SrGa2N2 (R-3m) / r2SCAN meta-GGA / rigidity modulus: 87 GPa / Young's modulus of elasticity: 210 GPa
Li3CeBi2 (P-3m1) / r2SCAN meta-GGA / rigidity modulus: 28.8 GPa / Young's modulus of elasticity: 69.4 GPa / lateral contraction ratio ν: 0.20 / mass density: 6.62 g/cm3 / bulk modulus under hydrostatic loading: 38.9 GPa / universal anisotropy: 1.1
YGe3 (Cmcm) / r2SCAN meta-GGA / rigidity modulus: 58 GPa / Young's modulus of elasticity: 140 GPa
Sc2CrMo2O12 (Fmm2) / r²SCAN+rVV10 / rigidity modulus: 26 GPa / Young's modulus of elasticity: 61 GPa
SrTiTeO6 (P-31c) / r2SCAN meta-GGA / rigidity modulus: 47.4 GPa / Young's modulus of elasticity: 123 GPa / lateral contraction ratio ν: 0.30 / mass density: 4.76 g/cm3 / bulk modulus under hydrostatic loading: 92.8 GPa / universal anisotropy: 1.2
Zr5CoRu4 (P4/mmm) / r2SCAN meta-GGA / rigidity modulus: 82.6 GPa / Young's modulus of elasticity: 215 GPa / lateral contraction ratio ν: 0.30 / mass density: 8.88 g/cm3 / bulk modulus under hydrostatic loading: 178 GPa / universal anisotropy: 0.29
Mn2Ir6B (Fm-3m) / r2SCAN meta-GGA / rigidity modulus: 126 GPa / Young's modulus of elasticity: 327 GPa / lateral contraction ratio ν: 0.30 / mass density: 17.3 g/cm3 / bulk modulus under hydrostatic loading: 270 GPa / universal anisotropy: 0.00
Ca3TeSe2 (P-3m1) / r²SCAN+rVV10 / rigidity modulus: 33.5 GPa / Young's modulus of elasticity: 81.8 GPa / lateral contraction ratio ν: 0.22 / mass density: 4.05 g/cm3 / bulk modulus under hydrostatic loading: 49.2 GPa / universal anisotropy: 0.41
Fe5Co (C2/m) / r2SCAN meta-GGA / rigidity modulus: 88.2 GPa / Young's modulus of elasticity: 228 GPa / lateral contraction ratio ν: 0.29 / mass density: 8.10 g/cm3 / universal anisotropy: 0.95
Ca2CoPt3Ge4 (P-4m2) / r2SCAN meta-GGA / rigidity modulus: 35.7 GPa / Young's modulus of elasticity: 96.9 GPa / lateral contraction ratio ν: 0.36 / mass density: 9.24 g/cm3 / bulk modulus under hydrostatic loading: 112 GPa / universal anisotropy: 0.32
Mn3Si3O10 (C2/c) / r²SCAN+U / rigidity modulus: 54.7 GPa / Young's modulus of elasticity: 134 GPa / lateral contraction ratio ν: 0.22 / mass density: 3.61 g/cm3 / bulk modulus under hydrostatic loading: 67.6 GPa / universal anisotropy: 1.2
Pd4PtAg (Fddd) / r2SCAN meta-GGA / rigidity modulus: 58.0 GPa / Young's modulus of elasticity: 157 GPa / lateral contraction ratio ν: 0.35 / mass density: 13.2 g/cm3 / bulk modulus under hydrostatic loading: 181 GPa / universal anisotropy: 1.2
IrPdCuGa (F-43m) / r2SCAN meta-GGA / rigidity modulus: 70.8 GPa / Young's modulus of elasticity: 191 GPa / lateral contraction ratio ν: 0.35 / mass density: 13.3 g/cm3 / bulk modulus under hydrostatic loading: 215 GPa / universal anisotropy: 1.5
TmYO2(O2) (Cm) / r2SCAN meta-GGA / rigidity modulus: 62 GPa / Young's modulus of elasticity: 165 GPa
Pd7Ga2Sn (I4/mmm) / r2SCAN meta-GGA / rigidity modulus: 46.0 GPa / Young's modulus of elasticity: 125 GPa / lateral contraction ratio ν: 0.36 / mass density: 10.3 g/cm3 / bulk modulus under hydrostatic loading: 154 GPa / universal anisotropy: 0.23
ScNb2B6 (P6/mmm) / r2SCAN meta-GGA / rigidity modulus: 236 GPa / Young's modulus of elasticity: 546 GPa